First-principles data

* rock-salt YTe (Fm-3m): r²SCAN+rVV10, from the Fermi surface mean plasma frequency 5.93 eV
* Mo2Si (I4/mcm, no. 140): r²SCAN, from the Fermi surface mean plasma frequency 4.81 eV